formula, space group, method, remark, result
aluminum tungsten oxide AlWO4, P2_1/c, r2SCAN+U, -, unit-cell volume 236.4 Å³; number of atoms in the cell 24; volume per atom 9.850 Å³
Sr-La-Pt compound SrLaPt, Pmmn, r2SCAN+rVV10, -, unit cell volume 219.7 Å³; number of formula units Z 2
NbSeS, Pm, DFT (LDA), -, volume of the unit cell 117.5 Å³; number of atoms in the cell 6; volume per atom 19.59 Å³
Bi5Se8, F-43m, r2SCAN+rVV10, -, conventional cell volume 1715 Å³; number of formula units Z 4
CsCl-type CsH, Pm-3m, DFT-PBEsol, -, unit cell volume 51.59 Å³; number of atoms in the cell 2
CaPd2PtB, P4/mmm, DFT-r2SCAN, -, unit cell volume (5 atoms) 78.20 Å³; volume per atom 15.64 Å³
C4H12F4O2Te2Sn2, P-1, rVV10, -, unit cell volume 326.3 Å³; number of formula units Z 1; volume per atom 12.55 Å³
ZrGeO4, I-4m2, DFT-r2SCAN, -, cell volume V 148.8 Å³; number of atoms in the cell 12; volume per atom 12.40 Å³
nickel cobalt telluride Ni3CoTe8, R-3, DFT-r2SCAN, -, volume of the conventional unit cell (hexagonal axes) 803.5 Å³; number of formula units Z 3
germanium carbide, P6_3/mmc, r2SCAN+rVV10, -, unit cell volume 64.43 Å³; number of atoms in the cell 4; volume per atom 16.11 Å³
Yb2OS2, P2_1/c, DFT-r2SCAN, -, cell volume (20 atoms) 372.2 Å³
hexagonal tricobalt nitride, -, HISS, doubtful: the cell isn't fully relaxed, unit cell volume (8 atoms) 86.65 Å³
B5N3AsP, Amm2, GFN1-xTB (tight binding), -, unit cell volume (20 atoms) 207.3 Å³
hedenbergite (CaFeSi2O6), -, B3LYP, -, cell volume V 467.2 Å³; number of atoms in the cell 40; volume per atom 11.68 Å³
Cs4Au2PBi, Amm2, DFT (LDA), -, unit-cell volume (Z = 2) 565.7 Å³
thallium mercury chloride TlHgCl3, Pnma, PBE0, -, unit cell volume (20 atoms) 628.4 Å³
ordered GaP0.75As0.25, Amm2, r2SCAN+D4, -, unit cell volume 329.6 Å³; number of atoms in the cell 16
ordered MgSn0.25Ge0.25Si0.5N2, P1, MACE-MPA-0 (machine-learned potential), -, unit cell volume (16 atoms) 193.1 Å³
InAlPAs, R3m, r2SCAN+D3(BJ)-ATM, -, cell volume V (hexagonal axes) 576.8 Å³; number of formula units Z 6; volume per atom 24.03 Å³
Sr2PdGa3, P-6m2, DFT-r2SCAN, -, unit cell volume (Z = 1) 151.7 Å³
SiO2, R32, SevenNet-0 (machine-learned potential), -, conventional cell volume (hexagonal axes) 442.1 Å³; number of formula units Z 9
Y-Ag-Zn compound Y3Ag3Zn8, Immm, DFT-r2SCAN, -, unit cell volume 509.6 Å³; number of formula units Z 2; volume per atom 18.20 Å³
VRuPd2, P4/mmm, TM, -, cell volume V (4 atoms) 55.49 Å³; volume per atom 13.87 Å³
Ba3Pb3Nb4S16, C2/m, PET-OMat-S (machine-learned potential), -, unit-cell volume (52 atoms) 1562 Å³
thorium gold arsenide Th4AuAs3, Cmcm, r2SCAN+rVV10, -, unit cell volume (Z = 4) 858.6 Å³
CdHgZn2TeSe3, Cm, PBE0, -, cell volume 438.7 Å³; number of formula units Z 2
Sr6ZrO8, Fm-3m, DFT-r2SCAN, -, cell volume V 1044 Å³; number of formula units Z 4; volume per atom 17.40 Å³
MgCu2-type SrAl2, Fd-3m, DFT-PBEsol, -, conventional cell volume 549.5 Å³; number of formula units Z 8
lead magnesium hydride PbMg2H6, P4/mmm, PBE0, -, cell volume 114.3 Å³; number of formula units Z 1
ordered Cd0.5Hg0.5Se, P-4m2, r2SCAN+rVV10, -, volume of the unit cell 115.6 Å³; number of atoms in the cell 4
Ag-Ni-Sn compound Ag3Ni3Sn2, Pmm2, DFT-PBE, -, volume of the unit cell 128.9 Å³; number of atoms in the cell 8
MgIn2Se2S2, P2/m, r2SCAN+rVV10, -, conventional cell volume 155.5 Å³; number of formula units Z 1